DFT results

compound  space group  functional  result
Hf3Mn2Ag  P4/mmm  r2SCAN+rVV10  unit cell volume (6 atoms) 100.7 Å³
AgCu2TeO6  C2/c  r2SCAN meta-GGA  unit cell volume 543.6 Å³; number of atoms in the cell 40; volume per atom 13.59 Å³